{"formula": "AlVO4", "sg": "C2/m", "xc": "HSE", "computed band-gap energy [eV]": 3.87}